Calculated properties

When SrSi7P10 [P1] is calculated with r2SCAN, the atomic volume is 20.4 A^3/atom.
We ran r2SCAN on the Y-Co-Ga compound YCoGa [C2/m] and found that its critical temperature for antiferromagnetic order is 216 K, its T_ord (mean field) is 775 K, its paramagnetic Curie temperature θp is 686 K and its bandwidth of spin-wave excitations is 1000 meV.
When ZrPdSi (zirconium palladium silicide) [Pnma] (at 2 GPa) is calculated with r2SCAN, the longest center-to-vertex distance in the Si coordination polyhedron is 2.824 Å and the ΔV/V0 is -1.139 %.
We ran r2SCAN on Y4NiS3 (yttrium nickel sulfide) [P2/c] and found that its shortest Y–Ni distance is 2.70 Å and its shortest Y–S distance is 2.75 Å.
When the Pt-Zn-Ag compound PtZn7Ag [Fmm2] is calculated with r2SCAN, the Debye temperature from elastic constants is 251.9 K.
When a film of orthorhombic Ca2Ge(100) on hexagonal WSe2(0001) is calculated with r2SCAN+rVV10, the work of separation W_sep is 0.585 J/m^2, the minimum interfacial distance is 2.93 Å and the interfacial dipole energy is -1.48 eV.
When Ni(SCN)2 [C2/m] is calculated with r2SCAN+rVV10, the C44 is 11.8 GPa, the C55 is 4.7 GPa, the C66 is 20.1 GPa, the C15 is 0.5 GPa, the C25 is 0.7 GPa and the C35 is 0.0 GPa.
We ran r2SCAN on Nd(SH)2Cl [P2_1/m] (remark: 4f levels left out) and found that its energy above the hull (EAH) is 0.0 meV atom⁻¹ and its crystal density is 3.61 g/cm3.
We ran r2SCAN on Sr2ZnRhO6 (strontium zinc rhodium oxide) [P2_1/c] and found that its shortest Rh–O distance is 1.93 Å, its shortest Zn–O distance is 2.05 Å and its shortest Sr–O distance is 2.52 Å.
We ran r2SCAN+rVV10 on Rb2USnSe4 (rubidium uranium tin selenide) [P2/m] and found that its atomic volume is 31.6 A^3/atom.
We ran r2SCAN+rVV10 on amorphous Si0.5La0.4B0.1O1.75 (remark: a learned potential made the glass; this method failed its lab check; its conductivities tend to be low) and found that its kAF (T = 300 K) is 0.611 W m⁻¹ K⁻¹ and its coefficient of thermal diffusivity at room temperature is 0.305 mm²/s.
We ran r2SCAN on ZrOsSi (zirconium osmium silicide) [Pnma] and found that its Fermi-level DOS projected onto Zr 4d orbitals (per eV per Zr atom) is 0.17, its Fermi-level DOS projected onto Os 5d orbitals (per eV per Os atom) is 0.15 and its Fermi-level DOS projected onto Si 3p orbitals (per eV per Si atom) is 0.048.
We ran r2SCAN+rVV10, against HSE06's band edges on interstitial H (H_i) in CuC2N3 [Cmcm] and found that its distance of the deepest charge transition level from the closer band edge is 1.52 eV, its donor ionisation energy (EC − ED) is 2.39 eV, its acceptor level above the VBM is 1.88 eV and its E_f(H_i⁺, EF = E_VBM) is 0.19 eV.
We ran r2SCAN on the Ta-Cu-Be compound Ta6Cu8Be15 [Fm-3m] and found that its ΔEf is -0.23 eV per atom.
We ran r2SCAN on the Y-Ni-Ga compound Y2NiGa8 [P4/mmm] and found that its width of the hyperbolic region is 0.00 eV and its ⟨ε2^inter⟩ (800–2500 nm) is 44.
We ran PBEsol on the (10-10) facet of Mg-Rh compound MgRh2 [P6_3/mmc] (8.8 Å film) and found that its γ_surf is 1.78 J/m^2.